DFT results

1. Sc₂SeS₂ [No. 71]: r2SCAN constant-volume heat capacity at 50 K 25.5 J/(mol K), constant-volume heat capacity at 100 K 65.5 J/(mol K), constant-volume heat capacity at 200 K 102.5 J/(mol K), constant-volume heat capacity at 298 K 113.5 J/(mol K), constant-volume heat capacity at 600 K 122.0 J/(mol K), constant-volume heat capacity at 1000 K 123.5 J/(mol K)
2. Sc₅Si₃ [No. 193]: r2SCAN constant-volume heat capacity at 50 K 28.0 J/(mol K), constant-volume heat capacity at 100 K 96.0 J/(mol K), constant-volume heat capacity at 200 K 160.8 J/(mol K), constant-volume heat capacity at 298 K 180.0 J/(mol K), constant-volume heat capacity at 600 K 194.4 J/(mol K), constant-volume heat capacity at 1000 K 197.6 J/(mol K)